Calculated properties

Task: estimate the r²SCAN result for La8Ag in I4/mmm, tetragonal.
Answer: cell volume V (Z = 2) 611.8 Å³ and volume per atom 33.99 Å³